| Formula | Symmetry | Method | Remark | Result |
|---|---|---|---|---|
| Li2HgTe2 | I4/mmm | DFT-HSE06 | - | density 5.115 g/cm^3; avg. NN distance r$_{NN}$ 2.772 angstrom; unit-cell parameter a 4.221 angstrom; unit cell dimension c 17.11 angstrom; ⟨d⟩ from the Li site to its 5 NNs 3.008 angstrom |
| hexagonal zirconium tin silicide Zr$_6$SnSi$_2$ | P$\bar{6}$2c, #190 | DFT-r2SCAN | - | density 6.38 g/cm^3; E$_{hull}$ (compound itself excluded from the hull) 48 meV per atom; energy of cohesion 5.90 eV per atom; electronic density of states at the Fermi level N(E$_F$) 0.39 per eV per atom |
| hexagonal C$_2$SbTi$_3$ | P6$_3$/mmc, #194 | DFT-r2SCAN | - | density 6.04 g/cm^3; E$_{hull}$ (compound itself excluded from the hull) -9 meV per atom; energy of cohesion 6.15 eV per atom; electronic density of states at the Fermi level N(E$_F$) 0.40 per eV per atom |
| amorphous 84.4SiO$_2$·15.6P$_2$O$_5$ | - | r2SCAN+rVV10 | a learned potential made the glass | density 2.322 g/cm^3; Young modulus 61.921 GPa; average cation coordination number 4.037; average bond distance 1.602 angstrom; ΔE$_f$ -2.750 eV per atom |